Computed values

elpasolite ScNaCs2Br6 by r²SCAN+rVV10 → net moment 0.00 μB/formula unit
NbO4C [#166] by r²SCAN+rVV10 (remark: the magnetic order is undecided) → net magnetic moment 1.00 μB per formula unit
Co3YO6 [#15] by DFT (r2SCAN) → net magnetic moment per f.u. 0.00 μB
VInI3 [#161] by r²SCAN+U+rVV10 → total magnetic moment per formula unit 0.00 μB
W2TaSi6 [#139] by DFT (r2SCAN) → total spin moment 0.00 μB/formula unit
Cu6LuN8 [#225] by DFT (r2SCAN) (remark: another spin order may be lower) → net moment 3.03 μB/formula unit
SnMn2F6 [#162] by r²SCAN+rVV10 (remark: other calculations of this phase find no net moment) → net magnetic moment 10.00 μB per formula unit
MgSc4Si2 [#63] by DFT (r2SCAN) (remark: the magnetic order is undecided) → total magnetic moment 0.00 μB per formula unit
Mo2Se5 [#166] by r²SCAN+rVV10 → magnetic moment 0.00 μB/formula unit
SnNiTe3 [#143] by r²SCAN+rVV10 (remark: the magnetic order is undecided) → total magnetic moment 0.09 μB per formula unit
Sc4C3 [#221] by r²SCAN+rVV10 (remark: the magnetic order is undecided) → net magnetic moment 0.60 μB per formula unit
Pr3Ni6Ga2 [Im-3m] by DFT (r2SCAN) (remark: 4f moments left out) → total magnetic moment per formula unit 0.49 μB
Ga6Np [#123] by DFT (r2SCAN) → total magnetic moment per formula unit 0.00 μB
Mg5SeS4 [#139] by hybrid DFT (HSE06) → total spin moment 0.00 μB per formula unit
AlN [P6cc] by DFT (r2SCAN) → magnetic moment per formula unit 0.00 μB
NaCa2MgCo3Si3 [P4/nmm] by r²SCAN+rVV10 → total spin moment 0.00 μB per formula unit